NbIr(101) (P4/mmm) on a RbSmS2(10-14) (R-3m) substrate by r2SCAN+rVV10 (remark: this method failed a lab check: work of separation) -> W_sep 1.30 J/m^2
Nb3V2Rh (Cmmm) by DFT-r2SCAN -> absorptive part of the interband relative permittivity at 3 eV 20, absorptive part of the interband relative permittivity at 5 eV 14
GaLiNa2Br4 (Imma, #74) by r2SCAN+rVV10 -> formation energy -1.4 eV per atom
TiSe(10-10) (P63/mmc) on a ScB12(100) (Fm-3m) substrate by r2SCAN+rVV10 -> W_sep 1.98 J/m^2, minimum atom–atom distance between film and substrate 2.03 Å, CPD -1.08 eV